DFT results

r2SCAN+rVV10 gives TlMnZrTe3 in Cmcm a per-atom electron population of the occupied Tl(6s) states of 1.9, a DOS-weighted average of E − EF over occupied Tl 6s states of -5.70 eV, a per-atom electron population of the occupied Tl(6p) states of 1.1, a per-atom electron population of the occupied Mn(3d) states of 5.5, a DOS-weighted average of E − EF over occupied Mn 3d states of -3.45 eV and a per-atom electron population of the occupied Zr(4d) states of 3.0. r²SCAN gives Rh2In2Ga in Immm a per-atom electron population of the occupied Ga(4s) states of 1.1, a DOS-weighted average of E − EF over occupied Ga 4s states of -6.86 eV, a per-atom electron population of the occupied Ga(4p) states of 1.9 and a DOS-weighted average of E − EF over occupied Ga 4p states of -4.32 eV. r²SCAN gives BaTi2F11 in Ima2 a per-atom electron population of the occupied Ba(5p) states of 6.0, a centre of gravity of the occupied Ba 5p states with respect to the top of the valence band of -8.22 eV, a per-atom electron population of the occupied Ti(3d) states of 1.7, a centre of gravity of the occupied Ti 3d states with respect to the top of the valence band of -2.82 eV, a per-atom electron population of the occupied F(2p) states of 5.5 and a centre of gravity of the occupied F 2p states with respect to the top of the valence band of -1.73 eV. r²SCAN gives Ba3Au2Ga2 in Immm a per-atom electron population of the occupied Ba(5p) states of 6.0, a DOS-weighted average of E − EF over occupied Ba 5p states of -14.18 eV, a per-atom electron population of the occupied Au(5d) states of 9.8, a DOS-weighted average of E − EF over occupied Au 5d states of -4.66 eV, a per-atom electron population of the occupied Ga(4s) states of 1.5 and a DOS-weighted average of E − EF over occupied Ga 4s states of -6.03 eV. r²SCAN gives Hf3O in R-3c a per-atom electron population of the occupied Hf(5d) states of 2.9, a DOS-weighted average of E − EF over occupied Hf 5d states of -2.04 eV, a per-atom electron population of the occupied O(2p) states of 4.8 and a DOS-weighted average of E − EF over occupied O 2p states of -7.65 eV. r²SCAN gives MoGe in P213 a per-atom electron population of the occupied Mo(4d) states of 5.4, a DOS-weighted average of E − EF over occupied Mo 4d states of -2.63 eV, a per-atom electron population of the occupied Ge(4s) states of 1.3, a DOS-weighted average of E − EF over occupied Ge 4s states of -9.27 eV, a per-atom electron population of the occupied Ge(4p) states of 2.7 and a DOS-weighted average of E − EF over occupied Ge 4p states of -3.78 eV. r²SCAN gives TiGeSi in Cmcm a per-atom electron population of the occupied Ti(3d) states of 3.1, a DOS-weighted average of E − EF over occupied Ti 3d states of -2.39 eV, a per-atom electron population of the occupied Ge(4s) states of 1.4, a DOS-weighted average of E − EF over occupied Ge 4s states of -9.30 eV, a per-atom electron population of the occupied Ge(4p) states of 2.8 and a DOS-weighted average of E − EF over occupied Ge 4p states of -4.19 eV. r²SCAN gives PrRe4Si2 in Cmmm a per-atom electron population of the occupied Pr(5d) states of 2.3, a DOS-weighted average of E − EF over occupied Pr 5d states of -2.42 eV, a per-atom electron population of the occupied Re(5d) states of 5.9, a DOS-weighted average of E − EF over occupied Re 5d states of -2.91 eV, a per-atom electron population of the occupied Si(3p) states of 2.9 and a DOS-weighted average of E − EF over occupied Si 3p states of -3.31 eV. r2SCAN+U predicts that FePd3O6 in Cmmm has a per-atom electron population of the occupied Fe(3d) states of 6.1, a centre of gravity of the occupied Fe 3d states with respect to the top of the valence band of -3.39 eV, a per-atom electron population of the occupied Pd(4d) states of 8.1, a centre of gravity of the occupied Pd 4d states with respect to the top of the valence band of -3.83 eV, a per-atom electron population of the occupied O(2p) states of 4.9 and a centre of gravity of the occupied O 2p states with respect to the top of the valence band of -4.33 eV. r2SCAN+rVV10 predicts that PuHfCl6 in C2/m has a per-atom electron population of the occupied Pu(6d) states of 1.1, a DOS-weighted average of E − EF over occupied Pu 6d states of -5.93 eV, a per-atom electron population of the occupied Pu(5f) states of 5.7, a DOS-weighted average of E − EF over occupied Pu 5f states of -0.81 eV, a per-atom electron population of the occupied Hf(5d) states of 2.1 and a DOS-weighted average of E − EF over occupied Hf 5d states of -5.79 eV. r²SCAN predicts that C14 YMg2 has a per-atom electron population of the occupied Y(4d) states of 2.4 and a DOS-weighted average of E − EF over occupied Y 4d states of -1.12 eV. r2SCAN+rVV10 gives RaGdCuTe3 in Cmcm a per-atom electron population of the occupied Gd(5d) states of 2.0, a per-atom electron population of the occupied Gd(4f) states of 7.1, a centre of gravity of the occupied Gd 4f states with respect to the top of the valence band of -5.43 eV, a per-atom electron population of the occupied Cu(3d) states of 9.8, a centre of gravity of the occupied Cu 3d states with respect to the top of the valence band of -2.04 eV and a per-atom electron population of the occupied Te(5s) states of 1.8.